{"compound": "GdPdGe2", "space_group": "Cmcm, #63", "method": "DFT-r2SCAN", "density [g/cm³]": 8.61, "energy above competing phases [meV/atom]": 30, "cohesive energy [eV/atom]": 4.72, "states at Fermi level [per eV per atom]": 0.32}
{"compound": "ZnSi2O2N2", "space_group": "R-3m, #166", "method": "r²SCAN+rVV10", "density [g/cm³]": 4.28, "cohesive energy [eV/atom]": 5.54}
{"compound": "KHSO4", "space_group": "P2_12_12_1, #19", "observed": "KHSO4 (mercallite, Pbca): density = 2.31 g/cm³", "method": "DFT-r2SCAN", "density [g/cm³]": 2.37, "energy above competing phases [meV/atom]": 5, "cohesive energy [eV/atom]": 4.16}
{"compound": "AsF5", "space_group": "Pmmn, #59", "method": "r²SCAN+D4", "density [g/cm³]": 3.32, "energy above competing phases [meV/atom]": -225}
{"compound": "Lu2Cu3In", "space_group": "P63/mmc", "method": "DFT-r2SCAN", "density [g/cm³]": 10.20, "energy above competing phases [meV/atom]": 94, "cohesive energy [eV/atom]": 4.07, "states at Fermi level [per eV per atom]": 0.54}
{"compound": "Cs2HgS", "space_group": "Fm-3m, #225", "method": "DFT-PBE", "density [g/cm³]": 5.25, "energy above competing phases [meV/atom]": 82, "cohesive energy [eV/atom]": 1.87}
{"compound": "FrGaSi2O6", "space_group": "C222_1, #20", "method": "DFT-r2SCAN", "density [g/cm³]": 4.31, "energy above competing phases [meV/atom]": -37}
{"compound": "Cs2ZnSiTe4", "space_group": "Imm2, #44", "method": "r²SCAN+rVV10", "density [g/cm³]": 4.56, "energy above competing phases [meV/atom]": 19, "cohesive energy [eV/atom]": 3.02}
{"compound": "ScPd3H2", "space_group": "I4/mmm, #139", "method": "DFT-r2SCAN", "density [g/cm³]": 8.88, "energy above competing phases [meV/atom]": 50, "cohesive energy [eV/atom]": 4.06, "states at Fermi level [per eV per atom]": 0.19}
{"compound": "marcasite-type FeSe2", "observed": "density = 7.134 g/cm³ (300 K)", "method": "DFT-r2SCAN", "density [g/cm³]": 7.19, "cohesive energy [eV/atom]": 3.54}
{"compound": "Ba2LuNbO6", "space_group": "Fm-3m, #225", "method": "DFT-r2SCAN", "density [g/cm³]": 7.19, "cohesive energy [eV/atom]": 6.60}
{"compound": "V6Ge2C", "space_group": "C2/m, #12", "method": "DFT-r2SCAN", "density [g/cm³]": 6.71, "cohesive energy [eV/atom]": 5.23, "states at Fermi level [per eV per atom]": 0.467}
{"compound": "PdGeSe", "space_group": "Pca2_1, #29", "method": "r²SCAN+rVV10", "density [g/cm³]": 7.72, "energy above competing phases [meV/atom]": -32, "cohesive energy [eV/atom]": 4.19, "states at Fermi level [per eV per atom]": 0.02}
{"compound": "ThRhAu", "space_group": "P4/nmm, #129", "method": "DFT-PBE", "density [g/cm³]": 13.83, "energy above competing phases [meV/atom]": -26, "cohesive energy [eV/atom]": 5.83, "states at Fermi level [per eV per atom]": 0.49}
{"compound": "Sr3Be3W2O12", "space_group": "Ia-3d, #230", "method": "DFT-r2SCAN", "density [g/cm³]": 6.22, "energy above competing phases [meV/atom]": 127, "cohesive energy [eV/atom]": 6.16}
{"compound": "Na8SnO6", "space_group": "R-3, #148", "method": "r²SCAN+rVV10", "density [g/cm³]": 3.54, "energy above competing phases [meV/atom]": 51, "cohesive energy [eV/atom]": 3.55}
{"compound": "ScPd2Au7", "space_group": "Cmmm, #65", "method": "DFT-r2SCAN", "density [g/cm³]": 15.93, "cohesive energy [eV/atom]": 3.98, "states at Fermi level [per eV per atom]": 0.31}
{"compound": "Sm3Er3Tl2", "space_group": "Im-3m", "method": "DFT-r2SCAN", "density [g/cm³]": 9.86, "energy above competing phases [meV/atom]": 52, "states at Fermi level [per eV per atom]": 0.60}
{"compound": "CaMg4Hg", "space_group": "Cmcm, #63", "method": "DFT-r2SCAN", "density [g/cm³]": 3.73, "energy above competing phases [meV/atom]": 40, "cohesive energy [eV/atom]": 1.75, "states at Fermi level [per eV per atom]": 0.47}
{"compound": "K3AcI6", "space_group": "C2", "method": "r²SCAN+rVV10", "density [g/cm³]": 3.75, "cohesive energy [eV/atom]": 3.23}
{"compound": "K2HfCl6", "space_group": "Fm-3m, #225", "method": "r²SCAN+rVV10", "density [g/cm³]": 3.22, "energy above competing phases [meV/atom]": 9, "cohesive energy [eV/atom]": 4.14}
{"compound": "NaTaO2(OH)2", "space_group": "Fdd2", "method": "r²SCAN+rVV10", "density [g/cm³]": 5.88, "energy above competing phases [meV/atom]": 59, "cohesive energy [eV/atom]": 5.37}
{"compound": "Mn2FeRh3Si2", "space_group": "R3m", "method": "DFT-r2SCAN", "density [g/cm³]": 8.75, "energy above competing phases [meV/atom]": 45, "cohesive energy [eV/atom]": 5.20, "states at Fermi level [per eV per atom]": 0.23}
{"compound": "CaAgAs", "space_group": "P-62m, #189", "method": "DFT-PBE", "density [g/cm³]": 5.66, "energy above competing phases [meV/atom]": -64, "cohesive energy [eV/atom]": 3.26, "states at Fermi level [per eV per atom]": 0.01}
{"compound": "NaBa2Nb3O10", "space_group": "Amm2, #38", "method": "DFT-r2SCAN", "density [g/cm³]": 5.31, "energy above competing phases [meV/atom]": 40, "cohesive energy [eV/atom]": 6.31}
{"compound": "Tl2Lu2SnS5", "space_group": "R3m, #160", "method": "r²SCAN+rVV10", "density [g/cm³]": 6.95, "energy above competing phases [meV/atom]": 32, "cohesive energy [eV/atom]": 4.70}
{"compound": "SrGa2N2", "space_group": "R-3m, #166", "method": "DFT-r2SCAN", "density [g/cm³]": 5.89, "energy above competing phases [meV/atom]": 130, "cohesive energy [eV/atom]": 3.99}
{"compound": "CaGa2Se4", "space_group": "I422, #97", "observed": "CaGa2Se4 (BaIn2Se4 type, Fddd): density = 4.68 g/cm³ (directly measured density)", "method": "r²SCAN+rVV10", "density [g/cm³]": 4.73, "cohesive energy [eV/atom]": 3.87}
{"compound": "hexagonal BaZrSe3", "space_group": "P63/mmc", "method": "r²SCAN+rVV10", "density [g/cm³]": 5.45, "energy above competing phases [meV/atom]": 76, "cohesive energy [eV/atom]": 5.15, "states at Fermi level [per eV per atom]": 0.04}
{"compound": "K3(B12H12)Cl", "space_group": "R-3m, #166", "method": "DFT-r2SCAN", "density [g/cm³]": 1.58, "energy above competing phases [meV/atom]": 7, "cohesive energy [eV/atom]": 4.32}
{"compound": "ScHf2B5C", "space_group": "Amm2", "method": "DFT-r2SCAN", "density [g/cm³]": 8.99, "cohesive energy [eV/atom]": 7.03, "states at Fermi level [per eV per atom]": 0.094}
{"compound": "K4ScCr2F12", "space_group": "Fdd2, #43", "method": "r²SCAN+U", "density [g/cm³]": 3.11}